Computed values

MoPd7Pt (Imm2, orthorhombic) by r²SCAN -> unit cell volume 269.2 Å³, number of atoms in the cell 18
orthorhombic calcium manganese oxide by r²SCAN+U+rVV10 -> unit cell volume 204.6 Å³, number of atoms in the cell 20, volume per atom 10.23 Å³
CaLaNi2Ge2 (P-3m1, trigonal) by r²SCAN -> volume of the conventional unit cell (6 atoms) 123.1 Å³
Zr2TiNiSi4 (Pm) by PET-OMAD-S (machine-learned potential) -> volume of the conventional unit cell (8 atoms) 124.5 Å³, volume per atom 15.56 Å³
rutile niobium(IV) oxide by r²SCAN -> conventional cell volume 70.63 Å³, number of atoms in the cell 6
stannite Cu2CdGeSe4 (I-42m) by HSE12s -> unit-cell volume (16 atoms) 375.3 Å³
Cs2TaBr2Cl2I2 (Fmmm, orthorhombic) by HSE06 -> cell volume V 1417 Å³, number of atoms in the cell 36
MgZr3Te6 (R-3, rhombohedral) by r²SCAN -> volume of the unit cell (hexagonal axes) 883.5 Å³, number of atoms in the cell 30
Ga3P2As (Cm, monoclinic) by MACE-MPA-0 (machine-learned potential) -> unit cell volume 524.5 Å³, number of atoms in the cell 24, volume per atom 21.85 Å³
Hf2ZrO6 (Pbcn, orthorhombic) by HSE06 -> unit cell volume 443.2 Å³, number of atoms in the cell 36
inverse Heusler Fe2CoGe by LDA -> unit cell volume 173.5 Å³, number of atoms in the cell 16
Ti2Ga (P6_3/mmc, hexagonal) by PBEsol -> unit cell volume 94.22 Å³, number of formula units Z 2
Li5VP2O9 (I4/mcm, tetragonal) by PBE -> unit cell volume (68 atoms) 681.9 Å³
Mg2CdHgSeTe3 (Pm, monoclinic) by AM05 -> unit cell volume (8 atoms) 260.5 Å³, volume per atom 32.57 Å³
PbPtO3 (Cmcm, orthorhombic) by MACE-MPA-0+D3(BJ) (machine-learned potential) -> unit cell volume 267.7 Å³, number of formula units Z 4, volume per atom 13.38 Å³
TiZr2N3 (P-3m1, trigonal) by PET-OMAD-S (machine-learned potential) -> unit-cell volume 65.76 Å³, number of atoms in the cell 6
B5PAs2Sb2 (I-4m2, tetragonal) by PBEsol -> volume of the unit cell 296.0 Å³, number of formula units Z 2, volume per atom 14.80 Å³
W2N (ditungsten nitride) (Pmmn, orthorhombic) by r²SCAN -> cell volume V (Z = 2) 72.44 Å³
SrAuGa6 (P4/mmm) by rSCAN -> unit cell volume 161.9 Å³, number of formula units Z 1
GeAs2STe3 (R3m, rhombohedral) by r²SCAN+rVV10 -> unit-cell volume (hexagonal axes) 549.0 Å³, number of formula units Z 3
NiSbTe (Pmn2_1, orthorhombic) by HSE06 -> conventional cell volume 129.8 Å³, number of atoms in the cell 6
Tl24Hg7BeBr40 (I-4m2) by HSEsol -> volume of the unit cell 4535 Å³, number of formula units Z 2, volume per atom 31.49 Å³
Cd3S2Se (P3m1, trigonal) by PET-MAD-S 1.6 (machine-learned potential) -> conventional cell volume 317.4 Å³, number of atoms in the cell 12
SnGe3Te4 (R3m, rhombohedral) by r²SCAN+rVV10 -> volume of the unit cell (hexagonal axes, 24 atoms) 691.4 Å³
Sr2RuSnO6 (P4/mmm) by PBE (remark: doubtful: the cell isn't fully relaxed) -> conventional cell volume 133.8 Å³, number of formula units Z 1
LuInCl6 (C2/c, monoclinic) by HSE06+D3 -> volume of the conventional unit cell (Z = 4) 923.0 Å³
TiMo8Pt (Pmma) by PBE -> unit cell volume (Z = 2) 315.8 Å³, volume per atom 15.79 Å³
La2Ni8SiGe (Immm) by BEEF-vdW -> volume of the conventional unit cell 358.5 Å³, number of formula units Z 2
GaSnTaO6 (Pna2_1, orthorhombic) by r²SCAN+rVV10 -> cell volume V (36 atoms) 394.6 Å³, volume per atom 10.96 Å³
WN2 (tungsten dinitride) (P6_422, hexagonal) by r²SCAN -> cell volume 186.7 Å³, number of atoms in the cell 9, volume per atom 20.75 Å³
NaAg2TlCl6 (R3) by PBEsol -> volume of the conventional unit cell (hexagonal axes) 728.1 Å³, number of formula units Z 3
MgHgSn2Sb4 (I-4) by PBEsol -> unit cell volume 1647 Å³, number of formula units Z 6